Calculated properties

At the DFT-r2SCAN level, Y₃Co₂Sn₇ (No. 65) shows a CIE 1976 lightness of 80, a color coordinate a* of -1, a CIE b* of 1 and a C*ab of 1.

At the r2SCAN+rVV10 level, Sr₃TlBi₂ (No. 71) shows an ε2^inter(0.5 eV) of 2.4, an ε2^inter(0.75 eV) of 4.1, an ε2^inter(1 eV) of 3.6, an ε2^inter(1.25 eV) of 6.4, an ε2^inter(1.5 eV) of 9.1 and an ε2^inter(2 eV) of 24.

According to HSE06 with spin–orbit coupling, free carriers (electrons) in ThB₂O₅ (No. 15) has a Seebeck coefficient at 600 K and a carrier concentration of 1e+18 cm⁻³ of -562 μV/K, a Seebeck coefficient at 600 K and a carrier concentration of 1e+19 cm⁻³ of -367 μV/K, a Seebeck coefficient at 600 K and a carrier concentration of 1e+20 cm⁻³ of -190 μV/K and a Seebeck coefficient at 600 K and a carrier concentration of 1e+21 cm⁻³ of -72 μV/K.

According to DFT-r2SCAN, Na₄Zr₂Si₃O₁₂ (No. 167) has an elastic modulus c11 of 225 GPa, an elastic modulus c12 of 83.2 GPa, an elastic modulus c13 of 60.7 GPa, an elastic modulus c33 of 118 GPa, an elastic modulus c44 of 63.0 GPa and an elastic modulus c14 of -6.2 GPa.

At the DFT-r2SCAN level, BaRh₂(P₂O₇)₂ (No. 2) shows a hole effective mass along b of 2.0 m_e and a hole effective mass at 8° from the c axis of 8.6 m_e.

According to DFT-HSE06, ErAsTe (No. 62) (remark: 4f levels left out) has a computed band-gap energy of 0.62 eV.

At the DFT-HSE06 level, L12 TaRh₃ ([001] axis strained uniaxially by -2.4%) shows a min. optical phonon freq. at Γ (imag. as negative) of 126.2 cm⁻¹.

At the DFT-r2SCAN level, LiBaCuF₆ (No. 149) shows an E above hull of 21 meV per atom, a cohesive energy (E_coh) of 4.30 eV per atom and a density of 4.12 g/cm³.

According to DFT-r2SCAN, HfFeGa₅ (No. 123) has a V/N of 15.7 A^3/atom.

According to DFT-r2SCAN, LaRh6Ge4 (P-6m2) has an EFG Vzz (La) of -5.19 ×10²¹ V/m², a ηQ(La) of 0.00, a La quadrupolar coupling constant CQ (absolute value) of 25.9 MHz and a highest ν_NQR(La) of 5.54 MHz.

At the DFT-r2SCAN level, Coᵢ migration in yttria (bixbyite, +1 charge state, unpaired electrons: 2) (remark: this method missed its lab check) shows a migration energy for three-dimensional diffusion of 1.05 eV.

According to DFT-r2SCAN, BaAg₂F₈ (No. 82) has an Ag 4d electron count per atom (filled states) of 8.9, a mean energy of the filled silver 4d states measured from the valence band edge of -2.76 eV, a Ba 5p electron count per atom (filled states) of 6.0, a mean energy of the filled barium 5p states measured from the valence band edge of -8.62 eV, a F 2p electron count per atom (filled states) of 5.6 and a mean energy of the filled fluorine 2p states measured from the valence band edge of -1.75 eV.

According to DFT-r2SCAN, Ag2CuAlS4 (I-4) has a ⟨q_Bader⟩(Ag) of 0.50 e, a ⟨q_Bader⟩(Cu) of 0.67 e, a ⟨q_Bader⟩(Al) of 2.33 e and a ⟨q_Bader⟩(S) of -1.00 e.

At the DFT-PBEsol level, K3AlP2 (Ibam) (+2.4% biaxial strain in the (001) plane) (remark: doubtful) shows a static dielectric constant κ of 11.7.

At the r2SCAN+U level, Cu₂Ti₃Sb(PO₄)₆ (No. 146) shows a Cu 3d electron count per atom (filled states) of 9.9, a mean energy of the filled copper 3d states measured from the valence band edge of -1.44 eV, a Ti 3d electron count per atom (filled states) of 1.9, a mean energy of the filled titanium 3d states measured from the valence band edge of -5.86 eV, a Sb 5s electron count per atom (filled states) of 0.7 and a mean energy of the filled antimony 5s states measured from the valence band edge of -13.15 eV.

At the DFT-r2SCAN level, V₃WIr₄ (No. 65) shows a real relative permittivity (n² − k²) at 633 nm of 13 and an ε″(633 nm) of 35.